Q: What does DFT-HSE06 give for SrLa2SnO6 (R3) (R3 order with 62% unlike pairs) (remark: doubtful: a label or description may not fit the structure that was computed)?
A: The energy relative to the R3 ordering with 71% unlike pairs is -7.523 meV/atom.